Q: What does r2SCAN+rVV10 give for orthorhombic Ga2Te5 (Cmc21, orthorhombic)?
A: The rms displacement at 298 K (Ga, a) is 0.121 Å, the rms displacement at 298 K (Ga, b) is 0.142 Å, the rms displacement at 298 K (Ga, c) is 0.137 Å, the rms displacement at 298 K (Te, a) is 0.115 Å, the rms displacement at 298 K (Te, b) is 0.136 Å and the rms displacement at 298 K (Te, c) is 0.131 Å.